orthorhombic In2AlN3 (Cmc2_1) by r²SCAN, quasi-harmonic to first order, at constant pressure, with the electrons' part, if any → r2SCAN isobaric heat capacity at room temperature 108.6 J/(mol K)
Ti2Ge (P-62m) by r²SCAN+rVV10, harmonic, at constant volume → CV(298 K) from r2SCAN harmonic phonons 67.5 J/(mol K)
hexagonal titanium (Ti) (P6/mmm) by r2SCAN → E above hull 0.0 meV atom⁻¹, crystal binding energy relative to isolated atoms 4.69 eV per atom, N(EF) 0.72 per eV per atom, γ_band 1.69 mJ/(mol K²), density 4.64 g/cc; vs experimental value: Ti (P63/mmc): cohesive energy 112 kcal/mol, or 4.86 eV per atom (298 K); Ti (hcp, P63/mmc): Sommerfeld coefficient 3.35 mJ/(mol K²) (specific heat); Ti (α (hcp), P63/mmc): density 4.54 g/cm³ (293 K)
delta′-strontium metasilicate (SrSiO3) by r2SCAN → vibrational contribution to the entropy at 50 K 7.0 J/(mol K), vibrational contribution to the entropy at 100 K 26.0 J/(mol K), vibrational contribution to the entropy at 200 K 64.0 J/(mol K), vibrational contribution to the entropy at 298 K 95.0 J/(mol K), vibrational contribution to the entropy at 600 K 165.0 J/(mol K), vibrational contribution to the entropy at 1000 K 224.0 J/(mol K); vs experimental value: SrSiO3 (C2/c): standard entropy 96.6 J/(mol K) (298 K)
Mg3Ga4Ge2 (P-62m) by r2SCAN → E above hull 100 meV atom⁻¹, crystal binding energy relative to isolated atoms 2.77 eV per atom, N(EF) 0.33 per eV per atom, γ_band 7.11 mJ/(mol K²), density 4.92 g/cc
monoclinic Rh3Te4 (C2/m) by r2SCAN → heat capacity at constant volume (50 K) 68.6 J/(mol K), heat capacity at constant volume (100 K) 130.2 J/(mol K), heat capacity at constant volume (200 K) 161.7 J/(mol K), heat capacity at constant volume (298 K) 168.7 J/(mol K), heat capacity at constant volume (600 K) 172.9 J/(mol K), heat capacity at constant volume (1000 K) 174.3 J/(mol K)
PuPdPb (P63/mmc) by r2SCAN → E above hull 3 meV atom⁻¹, crystal binding energy relative to isolated atoms 3.96 eV per atom, N(EF) 0.64 per eV per atom, γ_band 4.56 mJ/(mol K²), density 13.72 g/cc, SOC-corrected formation energy -0.555 eV per atom
orthorhombic La3AgIn (Cmcm) by r2SCAN → E above hull 44 meV atom⁻¹, crystal binding energy relative to isolated atoms 3.77 eV per atom, N(EF) 0.78 per eV per atom, γ_band 9.25 mJ/(mol K²), density 6.72 g/cc